First-principles data

ZrVO₄ [I4₁/a]
functional: DFT-HSE06
calculated smallest valence-to-conduction band separation at the same k-point: 2.17 eV

Hg₃SeS₂ [Cmc2₁]
functional: DFT-HSE06
calculated smallest valence-to-conduction band separation at the same k-point: 0.26 eV
calculated band gap including spin-orbit coupling: 0.23 eV
calculated direct band gap with SOC: 0.23 eV

KWCl₆ [C2/c]
functional: DFT-HSE06
calculated smallest valence-to-conduction band separation at the same k-point: 1.38 eV

kyanite (Al₂SiO₅)
functional: DFT-HSE06
calculated smallest valence-to-conduction band separation at the same k-point: 7.82 eV
experimental value: band gap 9.4 eV (kyanite, 300 K, normal-incidence specular reflectance)

BaCuUS₄ [P2₁/m]
functional: DFT-HSE06
calculated smallest valence-to-conduction band separation at the same k-point: 0.68 eV

K₃Tm₃US₈ [R3̄m]
functional: r²SCAN+rVV10
remark: 4f levels left out
calculated smallest valence-to-conduction band separation at the same k-point: 0.97 eV

Eu2YbSbO6 [P21/c]
functional: DFT-HSE06
calculated smallest valence-to-conduction band separation at the same k-point: 0.98 eV

NaPdPaTe₃ [Cmcm]
functional: DFT-HSE06
calculated smallest valence-to-conduction band separation at the same k-point: 1.04 eV
calculated band gap including spin-orbit coupling: 0.83 eV
calculated direct band gap with SOC: 1.03 eV

SrGaH₄I [C2/m]
functional: DFT-HSE06
calculated smallest valence-to-conduction band separation at the same k-point: 4.70 eV
calculated band gap including spin-orbit coupling: 4.50 eV
calculated direct band gap with SOC: 4.57 eV

RbMgPdF6 [Imma]
functional: DFT-HSE06
calculated smallest valence-to-conduction band separation at the same k-point: 2.94 eV

double perovskite Ca₂ScSbO₆
functional: DFT-HSE06
calculated smallest valence-to-conduction band separation at the same k-point: 5.98 eV
calculated band gap including spin-orbit coupling: 5.79 eV
calculated direct band gap with SOC: 5.98 eV

BiPaTe₄ [P2/m]
functional: r²SCAN+rVV10
calculated smallest valence-to-conduction band separation at the same k-point: 1.04 eV
calculated band gap including spin-orbit coupling: 0.71 eV